Computed values

crystal & symmetry & case & theory & remark & result \\
\hline
Pnma CaTiO3(010) on Pnma Ca2GeO4(010) & - & - & r²SCAN+rVV10 & - & interface separation energy 1.52 J/m²; shortest distance across the interface 1.90 Å; interface dipole barrier 1.01 eV \\
Ni3FeSe4 & P-43m & - & r²SCAN+U and HSE06 & - & high-frequency dielectric constant ε∞ 8.61; ε_ion 1.05; optical index n 2.93; Δn 0.300; R (below Eg) 0.242; electronic contribution to the polarizability 30.3 Å³ per formula unit \\
La2MgNiO6 & R-3 & antisite La on the Mg sublattice (La_Mg) & r²SCAN with HSE06 band edges & further charges may be stable & unpaired-spin count for q = +1 0.00; unpaired-spin count for q = 0 1 \\
ζ′-Au5Sn & - & - & DFT-r2SCAN & without LO-TO splitting & highest-frequency Γ mode without LO–TO splitting 133 1/cm \\
NbCo4Ir & F-43m & - & DFT-r2SCAN & - & CIE 1976 lightness 80; redness (a*) 0.00; b* -1; C* value in CIELAB color space 1 \\
BaInCrF6 & P3m1 & - & r²SCAN+U & - & Pugh ratio (K/G) 2.38; compressional wave velocity 3.82 km/s; transverse sound velocity 1.98 km/s; average sound speed v_avg 2.22 km/s; Debye temperature (ΘD) 268 K; minimum lattice thermal conductivity κ_min 0.72 W/m·K \\
Sr8Ga2Ge & C2/m & - & DFT-r2SCAN & - & ΔEf -0.31 eV per atom \\
Sr5SeS4 & C2/m & S self-interstitial (S_i) & DFT-HSE06 & further charges may be stable & ε(2+/0) − Ev 0.20 eV; Ec − ε(2+/0) 3.09 eV; ε(0/2−) − Ev 3.07 eV; Ec − ε(0/2−) 0.22 eV \\
MgMoN2 & P63/mmc & electrons & HSE06 + spin-orbit coupling & - & S at carrier concentration 1e+18 cm⁻³ and T = 300 K -598 uV/K; S at carrier concentration 1e+19 cm⁻³ and T = 300 K -400 uV/K; S at carrier concentration 1e+20 cm⁻³ and T = 300 K -202 uV/K; S at carrier concentration 1e+21 cm⁻³ and T = 300 K -41 uV/K \\
RuCd2 & I4/mcm & on the lattice of RuSn2 & DFT-PBEsol & - & ab-plane ρ × λ 10.09 10⁻¹⁶ Ω m²; (ρλ)_c 13.33 10⁻¹⁶ Ω m² \\
(C4H4N2)(C6H2O2F4) & P-1 & - & r²SCAN+rVV10 & - & elastic constant C11 20.2 GPa; elastic constant C12 7.2 GPa; elastic constant C13 8.6 GPa; elastic constant C22 30.9 GPa; elastic constant C23 18.3 GPa; elastic constant C33 32.5 GPa \\
La4CoSn2 & I4/mmm & - & DFT-r2SCAN & metallic, and in good metals electrons carry most of the heat & Pugh ratio (K/G) 1.90; compressional wave velocity 3.77 km/s; transverse sound velocity 2.09 km/s; average sound speed v_avg 2.33 km/s; Debye temperature (ΘD) 219 K; minimum lattice thermal conductivity κ_min 0.44 W/m·K \\
Sr2Cu2TeO6Br2 & P21/c & at 300 K & DFT-r2SCAN & - & median free path of the heat carriers 7.4 nm; median group speed of heat-conducting phonon modes 2.0 km/s; median phonon scattering time for heat-carrying modes 3.9 ps \\
Cs2Li2TiS4 & P42/mcm & - & DFT-HSE06 & - & theoretical Eg 3.39 eV \\
Hf2CrPt & P4/mmm & - & DFT-r2SCAN & - & incompressibility 163 GPa \\
SrCaPdSi3 & Fmmm & - & DFT-r2SCAN & - & magnitude of CQ(Ca) 0.749 MHz; highest-frequency Ca NQR line 0.149 MHz; EFG tensor eigenvalue Vzz for Pd 15.2 ×10²¹ V/m²; η of the EFG at Pd 0.02; magnitude of CQ(Pd) 243 MHz; highest-frequency Pd NQR line 72.9 MHz \\
Ce2CuS4 & P21/m & - & DFT-r2SCAN & - & theoretical Eg 0.00 eV \\
CoSn-type NiIn & - & - & DFT-r2SCAN & - & elastic constant C11 204 GPa; elastic constant C12 91.3 GPa; elastic constant C13 60.7 GPa; elastic constant C33 227 GPa; elastic constant C44 50.4 GPa \\
Ge6STe5 & P1 & neutral antisite Te on the Ge sublattice (Te_Ge) (site 5 of 6), 24-atom cell, chemical potentials of the pure elements & DFT-HSE06 & doubtful: it includes the strain energy of another functional's geometry & defect formation energy 1.37 eV \\
Cs4Ni3F10 & Cmce & - & r²SCAN+U & - & band-gap shift per unit pressure 15.6 meV/GPa; theoretical band-gap deformation potential dE_g/d ln V -0.62 eV; theoretical volume deformation potential of the minimum direct band gap -0.71 eV; volume scaling exponent of the magnetic moment 0.00; incompressibility K 39.6 GPa \\
SrRh2SiGe & P4/nmm & - & PET-MAD-S 1.6 (machine-learned potential) & - & Debye temperature from elastic wave velocities 312.4 K \\
LaAg3 & Cmcm & - & DFT-r2SCAN & - & atomic volume 22.6 Å³ per atom \\
Mg2Ni(SeO3)2Cl2 & C2/m & - & r²SCAN+U & - & EFG tensor eigenvalue Vzz for Mg 1.55 ×10²¹ V/m²; η of the EFG at Mg 0.57; magnitude of CQ(Mg) 7.46 MHz; highest-frequency Mg NQR line 2.12 MHz; EFG tensor eigenvalue Vzz for Ni 12.3 ×10²¹ V/m²; η of the EFG at Ni 0.26 \\
La2MgZnTe5 & Cmc21 & - & r²SCAN+rVV10 & - & CBM effective mass 0.98 m_0 \\